Simulation summary

At the r2SCAN level, an interstitial copper atom at the interface of In0.25Ga0.75N grown on (0001)-oriented GaN (0.95 x 10^14 cm^-2) shows a ΔE_seg (GaN bulk → interface) of -0.38 eV and a ΔE_seg (In0.25Ga0.75N bulk → interface) of -0.01 eV.